| crystal | symmetry | system | theory | remark | result |
|---|---|---|---|---|---|
| SnPd3Ca3 | Cmcm | - | r2SCAN | - | stiffness coefficient c11 92.5 GPa; stiffness coefficient c12 51.5 GPa; stiffness coefficient c13 59.1 GPa; stiffness coefficient c22 82.2 GPa; stiffness coefficient c23 41.4 GPa; stiffness coefficient c33 75.0 GPa |
| GaCuAu4As | P4/mmm | - | r²SCAN+SOC | - | E_form 0.0 eV/atom |
| Mg2CaSb2 | P-3m1 | - | r²SCAN+rVV10 and r²SCAN | - | average ħω_LO 28 meV |
| Y2GaTe | R-3m | on the lattice of La2GaTe | PBEsol | - | resistivity–mean free path product in the basal plane 19.70 10⁻¹⁶ Ω m²; ρ_0 × λ (∥ c) 75.94 10⁻¹⁶ Ω m² |
| Ag5Ca6 | Immm | - | r2SCAN | - | Ag 4d electron count per atom (filled states) 9.9; occupied Ag 4d band center relative to the Fermi level -5.09 eV |
| BiMg23La6 | Fm-3m | - | r2SCAN | - | Bi 6p electron count per atom (filled states) 3.6; occupied Bi 6p band center relative to the Fermi level -2.18 eV |
| AuPd8Ti2 | C2/m | - | r2SCAN | - | E_form -0.5 eV/atom |
| Ca2PdZn3Ge4 | P-4m2 | - | r2SCAN | - | mass density 5.89 g/cc |
| ordered Ga0.25Al0.75As | P2/m | - | PET-MAD-S 1.6 (machine-learned potential) | - | average volume per atom 19 Å^3/atom |
| PtRuNiV | Pmmm | - | r2SCAN | - | CIELAB lightness L* 86; CIELAB a* (+ red, − green) 0.00; b* value 0.00; CIELAB chroma 0.00 |
| SbTeO | I4/mmm | - | PBEsol | without LO-TO splitting | highest optical phonon frequency at Γ 335 1/cm |
| GeTe2 | P21/c | - | r²SCAN+rVV10 | - | mass density 5.47 g/cc; decomposition energy (negative if stable) 29 meV/atom; E_coh 3.04 eV/atom |
| ordered Si0.75Ge0.25O2 | P1 | - | r2SCAN | - | calculated band gap E_g 5.8 eV |
| InZrSb | P4/nmm | - | r²SCAN+rVV10 | - | spectral width of the hyperbolic regime 0.00 eV; mean imaginary dielectric constant ε₂ due to interband transitions at wavelengths of 800 to 2500 nm 28 |
| 4H-SiC | P6_3mc | F interstitial defect neighboring As incorporated on the Si sublattice (F_i–As_Si) | HSE06 | - | association energy for p-type limit, E_F = E_v (positive if bound) -0.36 eV; association energy for E_F = E_v + E_g/2 (positive if bound) 0.52 eV; association energy for n-type limit, E_F = E_c (positive if bound) 0.52 eV; association energy for neutral pair from neutral constituents (positive if bound) 3.66 eV |
| V2MgO2F8 | C2/m | two-dimensional crystal, 2 monolayers | r²SCAN+D3(BJ) | - | cleavage energy E_cl 0.2 J/m^2 |
| V2BiO5 | P2_1/c | - | r²SCAN+U | - | largest site-resolved magnetic moment 1.44 Bohr magnetons; μ_0M_s 0.00 T; lowest energy among non-FM spin configurations, referenced to FM -14 meV per magnetic atom |
| PdSbF6 | Fm-3m | - | r2SCAN | - | interband imaginary permittivity ε″ at 0.5 eV 22; interband imaginary permittivity ε″ at 0.75 eV 9.4; interband imaginary permittivity ε″ at 1 eV 5.6; interband imaginary permittivity ε″ at 1.25 eV 1.5; interband imaginary permittivity ε″ at 1.5 eV 0.40; interband imaginary permittivity ε″ at 2 eV 0.48 |
| Pu3TlK4O12 | I4/m | - | r²SCAN+U | - | E_form -2.3 eV/atom |
| C5H7NO5S | P2_1/c | - | r²SCAN+rVV10 | - | EFG tensor eigenvalue V_zz for N 2.59 ×10²¹ V/m²; electric field gradient asymmetry η at the nitrogen nucleus 0.79; absolute value of eQV_zz/h at the nitrogen nucleus 1.28 MHz; highest ν_NQR(N) 1.21 MHz; EFG tensor eigenvalue V_zz for S 4.80 ×10²¹ V/m²; electric field gradient asymmetry η at the sulfur nucleus 0.45 |
| Mo2ZrB4 | C2/m | Ta incorporated on the Mo sublattice (TaMo), 1 in every 10 substituted | HISS | - | density of states within about 0.4 eV of the Fermi energy 0.240 states/eV per atom |
| Pr2O2S | P-3m1 | +1% biaxial strain in the (11-20) plane | PBEsol | - | average volume per atom 18 Å^3/atom |
| Co7V | P-6m2 | - | SevenNet-l3i5 (machine-learned potential) | - | shear modulus (VRH average) 70.03 GPa; VRH Young's modulus 183.5 GPa; C11 256.5 GPa; C12 133.5 GPa; C13 86.70 GPa; C33 327.1 GPa |
| InLa2Si2 | P4/mbm | - | r2SCAN | - | real part of the dielectric function at 633 nm 3.7; ε_2 at 633 nm 23 |
| CoNi2Pd | P4/mmm | -1% biaxial strain in the (001) plane | PBEsol+SOC | - | magnetic moment 0.8 Bohr magnetons per atom |
| GaIrTiMg | F-43m | +2% [111] uniaxial strain | SevenNet-l3i5 (machine-learned potential) | - | average volume per atom 15 Å^3/atom |
| Au5Mg | C2/m | - | r2SCAN | - | Fermi-level DOS projected onto Au 5d orbitals (per eV per Au atom) 0.079 |
| CrPrGe3 | P6_3/mmc | - | r2SCAN | 4f levels left out | calculated band gap E_g 0.0 eV |
| Sr2Ni4Mg3Zn3 | P2/m | - | PBEsol | - | average volume per atom 18 Å^3/atom |
| Al4AuRh3 | P4/mmm | - | r2SCAN | - | interband imaginary permittivity ε″ at 3 eV 8.9; interband imaginary permittivity ε″ at 5 eV 5.3 |
| TaNa3O4 | C2/m | - | r²SCAN+D3(BJ)-ATM | doubtful | hole conductivity effective mass (directional harmonic mean) 1.610 m₀ |
| Ru2TaZr | Fm-3m | - | r2SCAN | - | avg. spin mag. moment per Ru (own + induced) 0.16 Bohr magnetons |